Calculated properties

compound	space group	system	functional	remark	result
orthorhombic La₂AuGa₃	Pmm2	-	r²SCAN	-	single-crystal elastic constant C11 70.5 GPa; single-crystal elastic constant C12 64.5 GPa; single-crystal elastic constant C13 51.5 GPa; single-crystal elastic constant C22 128 GPa; single-crystal elastic constant C23 55.0 GPa; single-crystal elastic constant C33 152 GPa
monoclinic CeFeCl₆	C2/m	-	r²SCAN+U+rVV10	-	NN Fe–Cl separation 2.46 Å; NN Ce–Cl separation 2.63 Å
Cs2SeBr4	I4/mmm	-	r²SCAN+rVV10	-	Vzz(Br) 39.2 ×10²¹ V/m²; EFG asymmetry (Br) 0.01; absolute value of eQV_zz/h at the bromine nucleus 292 MHz; highest ν_NQR(Br) 146 MHz
orthorhombic BaIn₂Se₄	Fddd	Se-on-In antisite, site multiplicity 32, Wyckoff letter h, frac. coords 0.09 0.3 0.25	r²SCAN+rVV10 with HSE06 band edges	further charges may be stable	zero-phonon line energy E_ZPL for capture of an electron by the defect with charge 0 1.46 eV; Franck-Condon shift dFC for capture of an electron by a center of charge 0 0.88 eV; avg. phonon energy (e⁻ capture at q = 0) 16 meV; Huang–Rhys factor S (lower bound, electron capture, q = 0) 56.2; classical activation energy for non-radiative electron capture by a centre of charge 0 0.10 eV; peak emission energy Eem for electron capture at charge 0 (if radiative) 0.58 eV